Computed values

| compound | symmetry | theory | result |
|---|---|---|---|
| tetragonal LiMn₂AsN | P4/mmm | DFT-r2SCAN | total spin moment per formula unit 0.00 μB |
| cubic NbNiCo₄ | F4̄3m | r2SCAN+rVV10 | total spin moment 6.20 μB/formula unit |
| monoclinic K₄W₂O₆S₂·3H₂O | C2/c | r2SCAN+rVV10 | magnetic moment per formula unit 0.00 μB |
| rhombohedral KTh₃As₄ | R3̄m | DFT-r2SCAN | net magnetic moment 0.00 μB per formula unit |